First-principles data

We ran revPBE on L12 Fe3Pt and found that its unit-cell volume (4 atoms) is 53.26 Å³ and its volume per atom is 13.31 Å³.
We ran DFT (r2SCAN) on Sr2(NO3)(OH)3 (P-62m, No. 189) and found that its unit-cell volume is 133.9 Å³ and its number of atoms in the cell is 12.
We ran r2SCAN+D3(BJ) on TeO2 (Aea2, No. 41) and found that its unit-cell volume is 171.3 Å³ and its number of formula units Z is 4.
When Sc3Pb (Pm-3m, No. 221) is calculated with DFT-PBE, the unit-cell volume (4 atoms) is 95.28 Å³.
When SnGeSi4 (Imm2, No. 44) is calculated with DFT-PBEsol, the unit-cell volume (Z = 2) is 271.0 Å³.
When ordered InGa0.5Al0.5O3 (R3, No. 146) is calculated with DFT-PBE, the unit-cell volume (hexagonal axes) is 329.9 Å³ and the number of atoms in the cell is 30.
We ran rev-vdW-DF2 on BaS2 (C2/c) and found that its unit-cell volume is 348.1 Å³, its number of formula units Z is 4 and its volume per atom is 29.01 Å³.
We ran DFT-PBEsol on HfNi4Ga (Cmmm, No. 65) and found that its unit-cell volume (Z = 2) is 152.9 Å³ and its volume per atom is 12.74 Å³.
We ran optB86b-vdW on LaTiCu2Ga (I-4m2, No. 119) and found that its unit-cell volume is 184.3 Å³ and its number of formula units Z is 2.
When rock-salt CaTe (Fm-3m, No. 225) is calculated with DFT (r2SCAN), the unit-cell volume is 260.4 Å³, the number of formula units Z is 4 and the volume per atom is 32.56 Å³.
We ran DFT-PBEsol on SiGeO4 (I-4, No. 82) and found that its unit-cell volume is 185.6 Å³ and its number of formula units Z is 2.
When Sc2C (R-3m, No. 166) is calculated with DFT (r2SCAN), the unit-cell volume (hexagonal axes, 9 atoms) is 159.5 Å³.
When Cs9Ni8O17 (Imm2, No. 44) is calculated with r2SCAN+U, the unit-cell volume (Z = 2) is 1520 Å³.
When scheelite-type CaWO4 is calculated with PBE+D3, the unit-cell volume (24 atoms) is 314.4 Å³ and the volume per atom is 13.10 Å³.
When Bi2Se2Te (R3m, No. 160) is calculated with DFT (LDA), the unit-cell volume (hexagonal axes) is 434.2 Å³ and the number of formula units Z is 3.
When Ag2Al2STeSe2 (C2, No. 5) is calculated with PET-OMAD-S (machine-learned potential), the unit-cell volume is 391.7 Å³, the number of formula units Z is 2 and the volume per atom is 24.48 Å³.
When V2PdCu (P4/mmm, No. 123) is calculated with MACE-MPA-0 (machine-learned potential), the unit-cell volume (Z = 1) is 54.15 Å³.
When Ti3Rh6Sn2Ge (Immm, No. 71) is calculated with PET-OMAD-S (machine-learned potential), the unit-cell volume (24 atoms) is 354.7 Å³ and the volume per atom is 14.78 Å³.
When NpGa4 (Imma, No. 74) is calculated with DFT (r2SCAN), the unit-cell volume is 378.6 Å³, the number of formula units Z is 4 and the volume per atom is 18.93 Å³.
We ran DFT (r2SCAN) on GdFe3CoB (P6/mmm, No. 191) and found that its unit-cell volume (12 atoms) is 158.4 Å³.
We ran DFT-PBEsol on BaYLi2 (P4/mmm, No. 123) and found that its unit-cell volume (4 atoms) is 124.7 Å³ and its volume per atom is 31.16 Å³.
When PdCu7 (Fm-3m, No. 225) is calculated with DFT (r2SCAN), the unit-cell volume is 382.7 Å³ and the number of formula units Z is 4.
We ran DFT (r2SCAN) on ScZrN2 (P4/mmm, No. 123) and found that its unit-cell volume (4 atoms) is 46.88 Å³.
We ran DFT-PBEsol on Cu3VSe4 (Imm2, No. 44) and found that its unit-cell volume is 639.7 Å³ and its number of atoms in the cell is 32.